First-principles data

Formula; Space group; System; Theory; Remark; Result
Na2ZnGeO4; Pc; at 600 K; r2SCAN meta-GGA; -; "lattice thermal conductivity 3.2 W/mK; isotopically pure lattice thermal conductivity 3.2 W/mK; lattice contribution to the thermal conductivity with 100 nm grains 2.6 W/mK; lattice thermal diffusivity 1.1 mm²/s; isochoric heat capacity Cv 2.92 MJ/(m³ K); C_v-weighted anharmonic phonon linewidth as % of frequency 5.2"
a-Si14Ge5Se81; -; -; r²SCAN+rVV10; a learned potential made the glass; "density ρ 3.857 g cm⁻³; elastic modulus 12.105 GPa; average atomic coordination 2.380; average bond length d_avg 2.330 angstrom; ΔE_form -0.170 eV/atom"
Ra3In2O5Cl2; I4/mmm; -; r2SCAN meta-GGA; -; r2SCAN band gap without spin-orbit coupling 1.81 eV
ordered Mn3In0.5Ga0.5C; Fm-3m; -2% uniaxial strain along [001]; r2SCAN meta-GGA; -; lowest zone-center optical phonon frequency (negative if imaginary) 106.8 cm^-1
Ni2SnO4; Cmmm; -; r²SCAN+U; -; "density ρ 6.34 g cm⁻³; formation energy ΔE_cp relative to the most competing phases 144 meV/atom"
TiPd9Te2; P4/mmm; -; r2SCAN meta-GGA; -; "interband part of Im ε(ω) at a photon energy of 3 eV 17; interband part of Im ε(ω) at a photon energy of 5 eV 7.2"
NaPr2(SO4)2F3; C2/c; at 300 K; r2SCAN meta-GGA; -; "κ_ph ∥ a 1.4 W/mK; LTC along the b-axis 1.7 W/mK; κ_L along c 2.0 W/mK"
Mg2Ni3Zn; R-3m; -; r2SCAN meta-GGA; -; "ratio of the two largest principal plasma energies (smaller/larger) 0.71; fraction of incident solar radiation absorbed by a flat surface 35 %; visible light transmittance of a film 10 nm thick 35 %; negative of the ratio of the real to the imaginary part of the permittivity at 555 nm 0.77; spectral reflectance at 555 nm 62 %; absolute reflectance anisotropy between polarizations at 555 nm 10 points"
ZnAlAsS; R3m; -; r2SCAN meta-GGA; signs depend on the cell's orientation; "linear electro-optic coefficient r51 -1.29 pm/V; linear electro-optic coefficient r22 -1.27 pm/V; linear electro-optic coefficient r13 -1.22 pm/V; linear electro-optic coefficient r33 1.12 pm/V"
NbP(001)/Si3Ge(110) [diamond structure (100)]; -; -; r²SCAN+rVV10; -; shortest film–substrate distance 2.37 angstrom
Ni3O4; Cmmm; -; r²SCAN+U; -; ΔE_f -1.06 eV/atom
Zn2NBr(100) surface; Pna2_1; 9.3 Å film; SOGGA; -; surface electron affinity (EA) 3.96 eV
Zr2TiB6; P6/mmm; spin-orbit: if heavy; r2SCAN meta-GGA; -; ρ(300 K) for 8 nm × 8 nm wire (r2SCAN, SOC-corrected where applicable) 29.4 μΩ·cm
Ca3SnF2; Cmcm; holes; HSE06 + SOC; -; "absolute Seebeck coefficient S(T = 900 K) at doping level N = 1e+18 cm⁻³ 715 μV/K; absolute Seebeck coefficient S(T = 900 K) at doping level N = 1e+19 cm⁻³ 534 μV/K; absolute Seebeck coefficient S(T = 900 K) at doping level N = 1e+20 cm⁻³ 338 μV/K; absolute Seebeck coefficient S(T = 900 K) at doping level N = 1e+21 cm⁻³ 157 μV/K"
Na2MgSnS4; I-42m; -; r2SCAN meta-GGA; -; "Hill shear modulus 12.01 GPa; isotropic Young's modulus in the Voigt–Reuss–Hill (VRH) scheme 32.07 GPa; elastic stiffness c11 41.20 GPa; elastic stiffness c12 31.96 GPa; elastic stiffness c13 9.62 GPa"
ordered Cs2.5K0.5As; P-6m2; -; BEEF-vdW; -; D(E) averaged from about 0.2 eV below to about 0.2 eV above E_F 0.457 states/eV per atom